PET-MAD-S 1.6 (machine-learned potential) predicts that rock-salt thallium(I) chloride has a unit-cell volume of 266.8 Å³ and a number of atoms in the cell of 8.
r2SCAN+rVV10 predicts that rhombohedral Cu₃AgS₈ (R-3) has a cell volume V (hexagonal axes) of 602.6 Å³ and a number of atoms in the cell of 36.
PBE+U gives orthorhombic AlRhGd (Pnma) a volume of the unit cell (Z = 4) of 236.8 Å³ and a volume per atom of 19.73 Å³.
OFR2 gives Cd2Sc3Ag (P4/mmm) a cell volume V of 124.2 Å³ and a number of formula units Z of 1.
PBE+D3(BJ) gives monoclinic Mg₂Br₃Cl (Cm) a unit cell volume (12 atoms) of 304.3 Å³.
LDA gives monoclinic ZnCuAg₂ (C2/m) a volume of the unit cell of 113.7 Å³ and a number of atoms in the cell of 8.
r2SCAN+rVV10 predicts that trigonal GaPGeS (P3m1) has a cell volume (Z = 1) of 87.87 Å³ and a volume per atom of 21.97 Å³.
mBEEF gives tetragonal LuSbS (I4/mmm) a volume of the conventional unit cell (12 atoms) of 269.1 Å³ and a volume per atom of 22.43 Å³.
PBEsol predicts that AgGaAl5 (P4/mmm) has a conventional cell volume (7 atoms) of 122.5 Å³.
r2SCAN+rVV10 predicts that monoclinic Au₂RbSe₂ (C2/m) has a cell volume (Z = 4) of 551.2 Å³.
EAM (force field) gives trigonal Al₂MoTi₃ (P-3m1) a cell volume V (6 atoms) of 106.1 Å³.
r2SCAN predicts that orthorhombic MnGeO₄ (Pnc2) has a unit-cell volume of 109.3 Å³ and a number of formula units Z of 2.
r2SCAN+rVV10 predicts that orthorhombic ZnTbFrSe₃ (Cmcm) has a volume of the unit cell (24 atoms) of 730.3 Å³ and a volume per atom of 30.43 Å³.
SevenNet-l3i5 (machine-learned potential) predicts that tetragonal PdPt₂Fe₄ (I4mm) has a volume of the unit cell (14 atoms) of 171.6 Å³.
r2SCAN gives Li2PdSb (F-43m) a volume of the unit cell (16 atoms) of 255.2 Å³.
EAM (force field) predicts that orthorhombic NiPt₂Ag₂Fe₅ (Pmm2) has a volume of the conventional unit cell (Z = 1) of 131.8 Å³.
PBEsol predicts that monoclinic Al₈Cu₂PtNiEu₄ (Cm) has a conventional cell volume (32 atoms) of 616.4 Å³.
r2SCAN predicts that tetragonal W₆NbTa (P4/mmm) has a volume of the conventional unit cell (8 atoms) of 130.4 Å³.
PBE predicts that monoclinic SnGe₄Si₄C₃ (Cm) has a cell volume of 408.7 Å³ and a number of formula units Z of 2.
PET-OMat-S+D3(BJ) (machine-learned potential) gives monoclinic Sb₃AlSe₂S₂Te₂ (Cm) a unit cell volume of 530.7 Å³ and a number of formula units Z of 2.
r2SCAN+rVV10 predicts that tetragonal cobalt disulfide (P4₂/nmc) has a unit cell volume (Z = 2) of 115.3 Å³.
r2SCAN+rVV10 gives rhombohedral NdTlSe₂ (R-3m) a cell volume V (hexagonal axes) of 365.9 Å³ and a number of formula units Z of 3.
r2SCAN+rVV10 gives tetragonal InPS₄ (I-4) a unit-cell volume of 288.7 Å³ and a number of atoms in the cell of 12.
PBE+D3(BJ) gives CdI2-type tin diselenide a unit cell volume of 76.48 Å³ and a number of formula units Z of 1.